DFT results

We ran r2SCAN on HfTi2 (P-62m) and found that its color coordinate L* is 82, its color coordinate a* is 0.00, its CIE 1976 b* coordinate is 1 and its C*_ab is 1.
We ran r2SCAN on BaGa3 (P63/mmc) and found that its color coordinate L* is 79, its color coordinate a* is -1, its CIE 1976 b* coordinate is 0.00 and its C*_ab is 1.
We ran r2SCAN on WMo2Cr (P4mm) and found that its color coordinate L* is 82, its color coordinate a* is -1, its CIE 1976 b* coordinate is 0.00 and its C*_ab is 1.
When Sc6Rh5 (Immm) is calculated with r2SCAN, the color coordinate L* is 71, the color coordinate a* is 5, the CIE 1976 b* coordinate is 8 and the C*_ab is 9.
When CaNi4As3 (P4/mmm) is calculated with r2SCAN, the color coordinate L* is 73, the color coordinate a* is 1, the CIE 1976 b* coordinate is 4 and the C*_ab is 4.
We ran r2SCAN on BaNiPdSn2 (I-4m2) and found that its color coordinate L* is 74, its color coordinate a* is -6, its CIE 1976 b* coordinate is 2 and its C*_ab is 7.
We ran r2SCAN on YAg2Ga (P63/mmc) and found that its color coordinate L* is 73, its color coordinate a* is -2, its CIE 1976 b* coordinate is -2 and its C*_ab is 3.
When RhIrIn2 (Fm-3m) is calculated with r2SCAN, the color coordinate L* is 75, the color coordinate a* is 0.00, the CIE 1976 b* coordinate is 5 and the C*_ab is 5.
We ran r2SCAN on Rh2ZrSi (Cmcm) and found that its color coordinate L* is 79, its color coordinate a* is 0.00, its CIE 1976 b* coordinate is 3 and its C*_ab is 3.
When RbLuCuTe3 (Cmcm) is calculated with r2SCAN+rVV10, the color coordinate L* is 48, the color coordinate a* is -2, the CIE 1976 b* coordinate is -13 and the C*_ab is 14.
When CaScCu2Si2 (P-3m1) is calculated with r2SCAN, the color coordinate L* is 77, the color coordinate a* is 0.00, the CIE 1976 b* coordinate is 10 and the C*_ab is 10.
When Pb2Sn3Se6 (C2/m) is calculated with r2SCAN+rVV10, the color coordinate L* is 73, the color coordinate a* is -1, the CIE 1976 b* coordinate is -1 and the C*_ab is 2.
We ran r2SCAN on Ti3S4 (P63/m) and found that its color coordinate L* is 67, its color coordinate a* is -3, its CIE 1976 b* coordinate is 3 and its C*_ab is 5.
We ran r2SCAN on Sc3RhIn3Ge2 (P-62m) and found that its color coordinate L* is 76, its color coordinate a* is 0.00, its CIE 1976 b* coordinate is -3 and its C*_ab is 3.
When ZrCuAgZn (F-43m) is calculated with r2SCAN, the color coordinate L* is 71, the color coordinate a* is 4, the CIE 1976 b* coordinate is -3 and the C*_ab is 5.
We ran r2SCAN+rVV10 on Ba2AgSb2 (C2/m) and found that its color coordinate L* is 71, its color coordinate a* is 0.00, its CIE 1976 b* coordinate is 0.00 and its C*_ab is 0.00.
We ran r2SCAN on MgTiRh2 (P4/mmm) and found that its color coordinate L* is 75, its color coordinate a* is 2, its CIE 1976 b* coordinate is 1 and its C*_ab is 2.
When Y3As2Se (P-3m1) is calculated with r2SCAN, the color coordinate L* is 58, the color coordinate a* is 1, the CIE 1976 b* coordinate is -8 and the C*_ab is 8.
When CaAuIn4 (Cmcm) is calculated with r2SCAN, the color coordinate L* is 87, the color coordinate a* is 2, the CIE 1976 b* coordinate is 0.00 and the C*_ab is 2.
We ran r2SCAN on Y5Ga2Si2 (Cmce) and found that its color coordinate L* is 74, its color coordinate a* is 1, its CIE 1976 b* coordinate is 4 and its C*_ab is 4.
We ran r2SCAN on MgNi6Si4 (P-6m2) and found that its color coordinate L* is 76, its color coordinate a* is -5, its CIE 1976 b* coordinate is -1 and its C*_ab is 5.
We ran r2SCAN on La4InSnN (Cmcm) and found that its color coordinate L* is 71, its color coordinate a* is 1, its CIE 1976 b* coordinate is 3 and its C*_ab is 3.
We ran r2SCAN on ScMnSi (P4/nmm) and found that its color coordinate L* is 75, its color coordinate a* is -3, its CIE 1976 b* coordinate is 5 and its C*_ab is 6.
We ran r2SCAN on NbPd9Al2 (P4/mmm) and found that its color coordinate L* is 84, its color coordinate a* is 0.00, its CIE 1976 b* coordinate is 4 and its C*_ab is 4.